At the r2SCAN with HSE06 band edges level, substitutional Nb on the Sn site in SnBaF6 [R-3] shows an emission width at 300 K (hole capture at charge 0) of 0.80 eV.
According to r2SCAN with HSE06 band edges, substitutional Al on the Sn site in SnS2 [Fd-3m] has an emission width at 300 K (electron capture at charge 0) of 0.47 eV.
At the r2SCAN+rVV10 with HSE06 band edges level, O on Sb's site in In3AlSb4 [P-43m] shows an emission width at 300 K (hole capture at charge 0) of 0.21 eV.
At the r2SCAN with HSE06 band edges level, a Ge-on-As antisite defect in chalcopyrite MgGeAs2 shows an emission width at 300 K (electron capture at charge 0) of 0.27 eV.
At the r2SCAN+rVV10 with HSE06 band edges level, a Ga-on-Se antisite defect in chalcopyrite GaAgSe2 (remark: further charges may be stable) shows an emission width at 300 K (hole capture at charge 0) of 0.25 eV.
At the r2SCAN with HSE06 band edges level, a Ca monovacancy in CaCN2 [R-3m] shows an emission width at 300 K (electron capture at charge -1) of 0.58 eV.
At the r2SCAN with HSE06 band edges level, substitutional N on the O site in TiZn2O4 [P4322] (site 8d at 0.02 0.26 0.25) shows an emission width at 300 K (electron capture at charge 0) of 0.62 eV.
At the r2SCAN with HSE06 band edges level, H at an interstitial site in cristobalite-like BPO4 shows an emission width at 300 K (hole capture at charge -1) of 1.11 eV.
At the r2SCAN with HSE06 band edges level, O vacancy in SrAl2O4 [P21] (site 2a at 0.34 0.5 0.33) (remark: further charges may be stable) shows an emission width at 300 K (electron capture at charge +1) of 0.75 eV.
At the r2SCAN with HSE06 band edges level, a Sb-on-Ba antisite defect in BaSb2B2O7 [R32] (remark: further charges may be stable) shows an emission width at 300 K (hole capture at charge 0) of 0.70 eV.
According to r2SCAN+rVV10 with HSE06 band edges, F on Te's site in AgMg2GaTe4 [I-42m] (remark: further charges may be stable) has an emission width at 300 K (hole capture at charge -1) of 0.45 eV.
According to r2SCAN with HSE06 band edges, substitutional Mg on the Sc site in wolframite-type NbScO4 (remark: further charges may be stable) has an emission width at 300 K (electron capture at charge 0) of 0.70 eV.
According to r2SCAN with HSE06 band edges, a Te-on-Bi antisite defect in Bi3TeO9B [P63] has an emission width at 300 K (hole capture at charge -3) of 0.54 eV.
According to r2SCAN with HSE06 band edges, Al on Zn's site in α-Zn2V2O7 [C2/c] (remark: further charges may be stable) has an emission width at 300 K (hole capture at charge 0) of 0.61 eV.
At the r2SCAN with HSE06 band edges level, substitutional F on the O site in CaAl2O7B2 [R-3c] (site 6a at 0 0 0.25) shows an emission width at 300 K (hole capture at charge -1) of 0.88 eV.
At the r2SCAN with HSE06 band edges level, substitutional Ga on the Sn site in SnAlSbO6 [P-31c] (remark: further charges may be stable) shows an emission width at 300 K (electron capture at charge 0) of 0.69 eV.
At the r2SCAN with HSE06 band edges level, substitutional P on the S site in Sc2S3 [C2/m] (site 8j at 0.25 0.34 0.76) shows an emission width at 300 K (electron capture at charge 0) of 0.40 eV.
At the r2SCAN with HSE06 band edges level, a Si monovacancy in Be2GeSiP4 [I-4] shows an emission width at 300 K (electron capture at charge +1) of 0.34 eV.
At the r2SCAN with HSE06 band edges level, Si on Sb's site in Ca2ScSbO6 [P21/c] (remark: further charges may be stable) shows an emission width at 300 K (electron capture at charge 0) of 0.74 eV.
At the r2SCAN with HSE06 band edges level, a Mg-on-Si antisite defect in olivine-type Mg2SiS4 (remark: further charges may be stable) shows an emission width at 300 K (electron capture at charge -1) of 0.43 eV.
At the r2SCAN with HSE06 band edges level, substitutional Al on the Si site in GeSi2O6 [C2/c] (remark: further charges may be stable) shows an emission width at 300 K (electron capture at charge 0) of 0.79 eV.
According to r2SCAN with HSE06 band edges, substitutional Mg on the Ga site in defect chalcopyrite Ga2ZnS4 [I-4] (site 2b at 0 0 0.5) (remark: further charges may be stable) has an emission width at 300 K (electron capture at charge 0) of 0.43 eV.
At the HSE06 level, substitutional K on the C site in 4H-SiC (site 2b at 1/3 2/3 0.44) (remark: further charges may be stable) shows an emission width at 300 K (electron capture at charge +2) of 0.33 eV.
At the r2SCAN with HSE06 band edges level, Er on Ba's site in BaAlNbO5 [C2/c] (remark: further charges may be stable) shows an emission width at 300 K (hole capture at charge 0) of 0.62 eV.
At the r2SCAN with HSE06 band edges level, Zr on Dy's site in Sr2DyNbO6 [P21/c] (remark: further charges may be stable) shows an emission width at 300 K (hole capture at charge 0) of 0.60 eV.
At the r2SCAN with HSE06 band edges level, a Ba monovacancy in BaZnCO3F2 [P63/m] shows an emission width at 300 K (electron capture at charge -1) of 0.75 eV.
At the r2SCAN with HSE06 band edges level, substitutional Nd on the Ca site in CaSrNF [R3m] shows an emission width at 300 K (hole capture at charge 0) of 0.53 eV.
At the r2SCAN with HSE06 band edges level, interstitial H in Ca3Al3NbSi2O14 [P321] shows an emission width at 300 K (hole capture at charge 0) of 0.79 eV.
At the r2SCAN with HSE06 band edges level, a native Bi interstitial in Al4Bi2O9 [Pbam] (remark: further charges may be stable) shows an emission width at 300 K (hole capture at charge +2) of 0.52 eV.
At the DD-RSH-CAM level, W at an interstitial site in cubic Dy2O3 (remark: further charges may be stable) shows an emission width at 300 K (electron capture at charge +4) of 0.71 eV.
At the r2SCAN with HSE06 band edges level, substitutional Cl on the O site in NbO5As [P4/n] (site 2c at 0.25 0.25 0.73) (remark: further charges may be stable) shows an emission width at 300 K (hole capture at charge 0) of 0.58 eV.
According to r2SCAN with HSE06 band edges, substitutional F on the O site in PbFCl-type NdOCl has an emission width at 300 K (hole capture at charge 0) of 0.50 eV.